Calculated properties

[r2SCAN] tetragonal LaPd₆Al (P4/mmm): absorption cross section per particle volume (C_abs/V) for a small sphere immersed in water, 400 to 700 nm = 13 μm²/μm³, absorption cross section per particle volume (C_abs/V) for a small sphere immersed in water, 700 to 1350 nm = 3.8 μm²/μm³